Simulation summary

crystal  space group  theory  remark  result
HgSrO2  R-3m, rhombohedral  hybrid DFT (HSE06)  -  volume of the unit cell (hexagonal axes) 244.6 Å³; number of atoms in the cell 12; volume per atom 20.38 Å³
Ag2Ge13O24  P2/m, monoclinic  DFT (r2SCAN)  -  volume of the unit cell (Z = 2) 796.4 Å³; volume per atom 10.21 Å³
ScMgSn  I4/mmm, tetragonal  DFT (r2SCAN)  -  volume of the unit cell (Z = 4) 275.2 Å³
tetragonal Sr2CaWO6  -  r²SCAN+rVV10  -  volume of the unit cell 273.8 Å³; number of formula units Z 2; volume per atom 13.69 Å³
Mn5B2  C2/c, monoclinic  hybrid DFT (HSE06)  doubtful  volume of the unit cell 348.2 Å³; number of atoms in the cell 28; volume per atom 12.44 Å³
c-BAs  -  r²SCAN+rVV10  -  volume of the unit cell (8 atoms) 108.9 Å³; volume per atom 13.61 Å³
YAlWO6  P312  DFT (r2SCAN)  -  volume of the unit cell (Z = 1) 105.8 Å³; volume per atom 11.75 Å³
HfAg2Au  I4/mmm  WC  -  volume of the unit cell (Z = 2) 140.0 Å³
AlB5P6  Amm2, orthorhombic  PBE+D3(BJ)  -  volume of the unit cell 390.2 Å³; number of atoms in the cell 24
Ba2LaTaO6  C2/m, monoclinic  r²SCAN0  -  volume of the unit cell (20 atoms) 319.8 Å³; volume per atom 15.99 Å³
CsYO2  P63/mmc  r²SCAN+rVV10  -  volume of the unit cell 145.7 Å³; number of atoms in the cell 8
C10H18N2O3  P21, monoclinic  r²SCAN+rVV10  -  volume of the unit cell 535.9 Å³; number of formula units Z 2
RbSn2Ta3O10  Amm2, orthorhombic  DFT (r2SCAN)  -  volume of the unit cell (32 atoms) 479.0 Å³
FeB-type YNi  Pnma  DFT (PBEsol)  -  volume of the unit cell 154.7 Å³; number of atoms in the cell 8
V8Sn  I4/mmm  DFT (r2SCAN)  -  volume of the unit cell (18 atoms) 255.7 Å³
α-Pb3V2O8  -  PBE+U  -  volume of the unit cell 415.2 Å³; number of formula units Z 2; volume per atom 15.97 Å³